Calculated properties

AgSn4 (I4/mmm) by HSE06 → unit cell volume 250.0 Å³, number of atoms in the cell 10
ErIrSn (P-62m) by r2SCAN → unit-cell volume (Z = 3) 185.4 Å³
MoPd3 (P63/mmc) by HSE06 → unit cell volume 117.6 Å³, number of atoms in the cell 8
CdHgMg2Te4 (P3m1) by SevenNet-0+D3(BJ) (machine-learned potential) → volume of the conventional unit cell 272.5 Å³, number of formula units Z 1, volume per atom 34.06 Å³
InN2Sc (I41/amd) by r2SCAN → unit cell volume (16 atoms) 193.7 Å³
Ba2CaF6 (Immm) by MS0 → unit cell volume (18 atoms) 317.6 Å³
Sc2NiP (Amm2) by r2SCAN → unit-cell volume (Z = 2) 133.6 Å³
zinc metavanadate (C2) by PET-OMat-S (machine-learned potential) → volume of the conventional unit cell (18 atoms) 261.9 Å³, volume per atom 14.55 Å³
F6NiRh (P-31c) by MACE-MPA-0 (machine-learned potential) → unit cell volume (Z = 2) 196.2 Å³
bismuth bromide (C2/m) by rVV10 → conventional cell volume 569.0 Å³, number of atoms in the cell 16
CuMg4S5 (I4/mmm) by SevenNet-0 (machine-learned potential) → volume of the conventional unit cell (20 atoms) 344.5 Å³
MgSi2SrZn (P42/mmc) by LDA → unit-cell volume 195.9 Å³, number of atoms in the cell 10
B2NbRe (Amm2) by PBEsol → volume of the unit cell (8 atoms) 83.60 Å³
LuRuB2 (Pnma) by r2SCAN → unit cell volume (Z = 4) 189.8 Å³
Bi2Cl3O3Y (P21/m) by r²SCAN+rVV10 → cell volume 328.7 Å³, number of atoms in the cell 18, volume per atom 18.26 Å³
Co4Ge4V3Zr (Pm) by PBEsol → cell volume V (12 atoms) 157.1 Å³
Nb2MoSi2 (P4/mbm) by PBEsol → cell volume V (Z = 2) 150.6 Å³
AuInPdZr (F-43m) by r²SCAN-L → cell volume (Z = 4) 302.2 Å³
Al2BiP (I-42d) by PBEsol+D3(BJ) → volume of the unit cell 395.1 Å³, number of atoms in the cell 16, volume per atom 24.69 Å³
Ba3W2O9 (P-3m1) by r2SCAN → unit cell volume 210.4 Å³, number of atoms in the cell 14
Ba6BrNSn2 (I4/m) by r2SCAN → volume of the unit cell 783.6 Å³, number of formula units Z 2
Sc4N2Se3 (C2/m) by BEEF-vdW → volume of the unit cell (18 atoms) 352.8 Å³, volume per atom 19.60 Å³
Co4Fe5Pd (P4/mmm) by MACE-MPA-0 (machine-learned potential) → cell volume 121.6 Å³, number of formula units Z 1
Hf6In2N (Fm-3m) by r2SCAN → cell volume V (Z = 4) 697.6 Å³